First-principles data

At the LDA level, rutile-type OsO2 shows a conventional cell volume (Z = 2) of 60.63 Å³.

According to rVV10, trigonal Pt4SSe6Te (P3m1, no. 156) has a unit cell volume of 263.6 Å³ and a number of formula units Z of 1.